Simulation summary

Q: What does r2SCAN give for MnPd7 in Cmmm?
A: The Mn 3d PDOS at E_F (states/eV/Mn atom) is 0.13 and the Pd 4d PDOS at E_F (states/eV/Pd atom) is 0.88.

Task: estimate the PBEsol result for MgZnMo2O8 in P2.
Answer: computed E_g 2.37 eV

Task: estimate the r2SCAN result for Cu3(TeO3)2Br2 in C2/m.
Answer: critical temperature for antiferromagnetic order 77 K, mean-field critical temperature 228 K, Weiss temperature -195 K, highest magnon speed 28 km s⁻¹ and lowest spin-wave speed c_min 5.1 km s⁻¹

Q: What does r2SCAN+rVV10 give for CsBaBr3 in R3c?
A: The mean atomic volume is 45.5 Å3/atom.

Task: estimate the r2SCAN result for Y8Rh5C12 in C2/m.
Answer: second-order elastic constant C11 246 GPa, second-order elastic constant C12 57.3 GPa, second-order elastic constant C13 107 GPa, second-order elastic constant C22 180 GPa, second-order elastic constant C23 60.3 GPa and second-order elastic constant C33 203 GPa

Task: estimate the r2SCAN result for Zr8Ag in I4/mmm.
Answer: interband part of Im ε(ω) at a photon energy of 3 eV 14 and interband part of Im ε(ω) at a photon energy of 5 eV 8.1

Task: estimate the PBEsol result for aluminum arsenate in C222_1 ((001) biaxial strain, ε = -1%).
Answer: harmonic mean of the directional hole effective masses 2.689 m0, strain energy per atom 0.683 meV atom⁻¹ and mean in-plane normal stress in the tension-positive convention -0.380 GPa

Task: estimate the PBEsol result for Mn4VFeGe2N2 in I422 (remark: doubtful).
Answer: mean atomic volume 10.6 Å3/atom

Task: estimate the PBEsol result for MoCr4In in F-43m.
Answer: Hill-averaged Poisson ratio 0.313, aggregate compressional wave velocity V_P 6.452 km s⁻¹, transverse sound velocity v_t of the polycrystalline aggregate 3.365 km s⁻¹ and Debye temperature from elastic constants 474.5 K

Task: estimate the HSE06 with spin–orbit coupling result for ScCuSi in P-62m.
Answer: Seebeck coefficient S of the undoped material at 300 K -9 μV/K, Seebeck coefficient S of the undoped material at 600 K -16 μV/K and Seebeck coefficient S of the undoped material at 900 K -14 μV/K

Q: What does r2SCAN shifted to the HSE06 gap give for Ca5PdO6 in C2/m?
A: The static index of refraction (electronic only) is 1.99, the high-frequency dielectric constant ε_∞ is 3.98, the optical constant n at 589 nm is 2.07, the birefringence Δn at long wavelengths is 0.012, the birefringence at 589 nm is 0.029 and the ν_d is 15.

Q: What does r2SCAN give for U2AsON in P3m1?
A: The density of states at the Fermi level is 0.35 per eV per atom.

Task: estimate the PBEsol result for BaLaMnRuO6 in I-4 (remark: doubtful: a missing or small moment may come from starting with too little spin, or none).
Answer: DOS near E_F (about ±0.2 eV) 0.712 states/eV per atom, spin polarization near E_F 16.82 % and largest atomic spin magnetic moment 2.723 μ_B

Task: estimate the HSE06 result for SrPaCl6 in R-3.
Answer: computed E_g 3.38 eV

Q: What does r2SCANh give for C3Ge2Si in Imm2?
A: The computed E_g is 1.20 eV.

Q: What does HSE06 with spin–orbit coupling give for electrons in rock-salt RbH in Fm-3m?
A: The largest ratio of power factor to scattering time at 300 K is 12 ×10¹⁰ W/(m K² s), the largest ratio of power factor to scattering time at 600 K is 33 ×10¹⁰ W/(m K² s) and the largest ratio of power factor to scattering time at 900 K is 60 ×10¹⁰ W/(m K² s).

Q: What does MS2 give for Nb2Mo2O11 in R-3m (remark: doubtful: it includes the strain energy of another functional's geometry)?
A: The E_f is -2.38 eV per atom.

Q: What does r2SCAN give for Ag6InGa5 in C2/m?
A: The L* is 92, the a* coordinate in CIELAB color space is 0.00, the b* coordinate in CIELAB colour space is 0.00 and the C* (CIELAB color) is 0.00.

Task: estimate the r2SCAN result for La3Rh3Zn in Cmcm.
Answer: interband part of Im ε(ω) at a photon energy of 0.5 eV 72, interband part of Im ε(ω) at a photon energy of 0.75 eV 47, interband part of Im ε(ω) at a photon energy of 1 eV 37, interband part of Im ε(ω) at a photon energy of 1.25 eV 26, interband part of Im ε(ω) at a photon energy of 1.5 eV 23 and interband part of Im ε(ω) at a photon energy of 2 eV 22

Task: estimate the r2SCAN result for the (10-10) facet of rubidium tantalate in P6_3/mmc.
Answer: E_surf 0.51 J/m2

Task: estimate the r2SCAN result for MoPd3Pt4 in I4/mmm.
Answer: total DOS at the Fermi energy calculated with SOC 0.86 per eV per atom

Q: What does r2SCAN give for Ba4Cu3TiO9 in Pm-3n?
A: The Weiss temperature is -376 K.

Task: estimate the r2SCAN result for CrMnP in Pnma.
Answer: abs(C_Q) for Mn 21.8 MHz, frequency of the uppermost Mn NQR line 6.44 MHz, P-site V_zz 2.86 ×10²¹ V/m² and asymmetry parameter of the electric field gradient at P 0.56

Task: estimate the PBEsol+D4 result for the (001) facet of rock-salt neptunium monosulfide (film 13.5 angstroms in thickness).
Answer: computed E_g 0.00 eV